Simulation summary

[r2SCAN] inverse spinel Zn2SnO4 (space group Imma), interstitial Li (remark: may include the filling of a band): interstitial lithium binding energy = 0.67 eV, voltage for inserting one lithium atom = 0.67 V